At the linear response in r²SCAN level, hexagonal Sn3Th5B (space group No. 193) shows a λ_ep (r2SCAN) of 0.57.